At the r2SCAN level, orthorhombic Pt5Mn (space group Cmmm) shows an energy above the hull (EAH) of 0.0 meV atom⁻¹, a cohesive energy (E_coh) of 5.63 eV/atom, a density of states at the Fermi level of 0.77 per eV per atom, a γ_band of 10.86 mJ/(mol K²), a D_calc of 18.89 g/cm^3 and a formation energy with SOC of -0.341 eV/atom.

According to r²SCAN+U, La2ZnCoO6 (space group R-3) has a vibrational entropy at 50 K of 16 J/(mol K), a vibrational entropy at 100 K of 59 J/(mol K), a vibrational entropy at 200 K of 148 J/(mol K), a vibrational entropy at 298 K of 222 J/(mol K), a vibrational entropy at 600 K of 376 J/(mol K) and a vibrational entropy at 1000 K of 499 J/(mol K).

At the r2SCAN level, orthorhombic CrNdS3 (space group Pnma) shows a heat capacity Cv at 50 K of 22.0 J/(mol K), a heat capacity Cv at 100 K of 61.0 J/(mol K), a heat capacity Cv at 200 K of 100.0 J/(mol K), a heat capacity Cv at 298 K of 112.5 J/(mol K), a heat capacity Cv at 600 K of 121.5 J/(mol K) and a heat capacity Cv at 1000 K of 123.5 J/(mol K).

According to r2SCAN, monoclinic Pt3RhTa4 (space group C2/m) has an energy above the hull (EAH) of 0.0 meV atom⁻¹, a cohesive energy (E_coh) of 7.45 eV/atom, a density of states at the Fermi level of 0.56 per eV per atom, a γ_band of 10.64 mJ/(mol K²), a D_calc of 18.34 g/cm^3 and a formation energy with SOC of -0.663 eV/atom.

According to PBEsol+DMFT, tetragonal InMoHf2 (space group P4/mmm) has a Sommerfeld coefficient γ of 5.580 mJ/(mol K²).

At the PBEsol+DMFT level, tetragonal Ni2TiP2 (space group I4/mmm) shows a Sommerfeld coefficient γ of 4.965 mJ/(mol K²).

At the r²SCAN+U level, orthorhombic Sc2MnTeO8 (space group Cmmm) shows a vibrational entropy at 50 K of 6 J/(mol K), a vibrational entropy at 100 K of 34 J/(mol K), a vibrational entropy at 200 K of 113 J/(mol K), a vibrational entropy at 298 K of 188 J/(mol K), a vibrational entropy at 600 K of 364 J/(mol K) and a vibrational entropy at 1000 K of 508 J/(mol K).

According to r²SCAN+rVV10, tetragonal Bi8Rh3Y4 (space group P-4m2) has an energy above the hull (EAH) of 76 meV atom⁻¹, a cohesive energy (E_coh) of 4.32 eV/atom, a density of states at the Fermi level of 0.61 per eV per atom, a γ_band of 21.4 mJ/(mol K²), a D_calc of 10.01 g/cm^3 and a formation energy with SOC of -0.613 eV/atom.

According to r2SCAN, tetragonal Al2Pd9Sb (space group P4/mmm) has an energy above the hull (EAH) of 37 meV atom⁻¹, a cohesive energy (E_coh) of 4.43 eV/atom, a density of states at the Fermi level of 0.63 per eV per atom, a γ_band of 17.8 mJ/(mol K²), a D_calc of 10.41 g/cm^3 and a formation energy with SOC of -0.536 eV/atom.

According to r2SCAN, orthorhombic AgSr6Si2 (space group Immm) has an energy above the hull (EAH) of 89 meV atom⁻¹, a cohesive energy (E_coh) of 2.84 eV/atom, a density of states at the Fermi level of 0.36 per eV per atom, a γ_band of 7.56 mJ/(mol K²) and a D_calc of 3.52 g/cm^3.

At the PBEsol+DMFT level, MoOBr2 (space group C2/m) (at 4 GPa) shows a Sommerfeld coefficient γ of 4.788 mJ/(mol K²).

At the PBEsol+DMFT level, rhombohedral AuCo3Ca2 (space group R-3m) shows a Sommerfeld coefficient γ of 146.16 mJ/(mol K²).

At the r2SCAN level, 4H hexagonal Ag shows a ρ(300 K) of 10.15 g/cm^3, a bulk modulus K0 in the static approximation of 103 GPa, an incompressibility at 0 K of 100 GPa, an incompressibility at 300 K of 93 GPa, a constant-pressure heat capacity at 300 K of 25.7 J/(mol K) and a specific heat capacity at 300 K of 0.239 J/(g K). In the lab, Ag (Fm-3m) shows a density of 10.5 g/cm³ (pure) and a bulk modulus of 100.7 GPa (300 K). In the lab, Ag (fcc, Fm-3m) shows a heat capacity of 25.351 J/(mol K) (298 K).

At the r²SCAN+rVV10 level, RbKCo2Se4 (space group C2) shows an energy above the hull (EAH) of 48 meV atom⁻¹, a cohesive energy (E_coh) of 3.53 eV/atom, a density of states at the Fermi level of 0.35 per eV per atom, a γ_band of 6.48 mJ/(mol K²) and a D_calc of 4.30 g/cm^3.

At the r²SCAN+rVV10 level, triclinic Hf2Te3 (space group P-1) shows an energy above the hull (EAH) of 17 meV atom⁻¹, a cohesive energy (E_coh) of 5.08 eV/atom, a density of states at the Fermi level of 0.47 per eV per atom, a γ_band of 5.50 mJ/(mol K²), a D_calc of 8.93 g/cm^3 and a formation energy with SOC of -0.894 eV/atom.

According to r2SCAN, rhombohedral Cu4CaSb2 (space group R-3m) has an energy above the hull (EAH) of 58 meV atom⁻¹, a cohesive energy (E_coh) of 3.53 eV/atom, a density of states at the Fermi level of 0.25 per eV per atom, a γ_band of 4.13 mJ/(mol K²), a D_calc of 6.96 g/cm^3 and a formation energy with SOC of -0.279 eV/atom.

At the r2SCAN level, cubic Al4NbY (space group F-43m) shows an energy above the hull (EAH) of 85 meV atom⁻¹, a cohesive energy (E_coh) of 4.59 eV/atom, a density of states at the Fermi level of 0.09 per eV per atom, a γ_band of 1.20 mJ/(mol K²) and a D_calc of 4.49 g/cm^3.

At the PBEsol+DMFT level, hexagonal In3ZnRh2Y3 (space group P-62m) shows a Sommerfeld coefficient γ of 11.781 mJ/(mol K²).

According to r2SCAN, orthorhombic Pd2Mn (space group Pnma) has a heat capacity Cv at 50 K of 22.8 J/(mol K), a heat capacity Cv at 100 K of 51.3 J/(mol K), a heat capacity Cv at 200 K of 67.5 J/(mol K), a heat capacity Cv at 298 K of 71.4 J/(mol K), a heat capacity Cv at 600 K of 74.1 J/(mol K) and a heat capacity Cv at 1000 K of 74.4 J/(mol K).

At the r²SCAN, harmonic, at constant volume level, C16 NiZr2 (space group I4/mcm) shows a harmonic vibrational heat capacity at 298 K calculated with r2SCAN of 71.7 J/(mol K).

At the PBEsol+DMFT level, hexagonal Pt6TiGe6 (space group P6/mmm) shows a Sommerfeld coefficient γ of 30.29 mJ/(mol K²).

According to r²SCAN+rVV10, monoclinic Bi5Sn4Ba2 (space group C2/m) has an energy above the hull (EAH) of 134 meV atom⁻¹, a cohesive energy (E_coh) of 3.13 eV/atom, a density of states at the Fermi level of 0.48 per eV per atom, a γ_band of 12.5 mJ/(mol K²), a D_calc of 7.83 g/cm^3 and a formation energy with SOC of -0.312 eV/atom.

At the r2SCAN level, hexagonal VTi6Te2 (space group P-62m) shows an energy above the hull (EAH) of 67 meV atom⁻¹, a cohesive energy (E_coh) of 4.48 eV/atom, a density of states at the Fermi level of 0.59 per eV per atom, a γ_band of 12.60 mJ/(mol K²), a D_calc of 6.08 g/cm^3 and a formation energy with SOC of -0.324 eV/atom.

According to r²SCAN+rVV10, amorphous LaScO3 (remark: a learned potential made the glass) has a vibrational entropy at 300 K of 2.68 k_B per atom and a vibrational zero-point energy of 57.8 meV atom⁻¹.